First-principles data

Task: estimate the r2SCAN meta-GGA result for YIn<sub>3</sub>S<sub>6</sub> (R3, #146).
Answer: unit-cell volume (hexagonal axes, Z = 3) 693.9 Å³ and volume per atom 23.13 Å³